DFT results

Ta4Ni7Ir (space group C2/m) | HSE06 | unit-cell volume: 315.3 Å³ | number of formula units Z: 2
orthorhombic TaScGe₄ (space group F222) | PBEsol | volume of the unit cell: 397.0 Å³ | number of formula units Z: 4
cubic Ni₇Ge (space group Fm-3m) | r²SCAN | conventional cell volume (Z = 4): 345.9 Å³
delafossite ScCuO₂ (space group R-3m) | MS2 | conventional cell volume (hexagonal axes): 154.4 Å³ | number of atoms in the cell: 12
tetragonal RuTa (space group P4/nmm) | r²SCAN | volume of the unit cell: 64.05 Å³ | number of atoms in the cell: 4 | volume per atom: 16.01 Å³
NaGaO2 (space group P4/mmm) | MACE-MPA-0 (machine-learned potential) | unit-cell volume (Z = 1): 41.27 Å³ | volume per atom: 10.32 Å³
rhombohedral K₂O (space group R-3m) | LDA (remark: doubtful: it relaxed to a cell whose proportions differ from the given one's by over 8%) | volume of the unit cell (hexagonal axes, 18 atoms): 391.7 Å³
tetragonal BiZr₈ (space group I4/mmm) | r²SCAN | unit cell volume (Z = 2): 420.3 Å³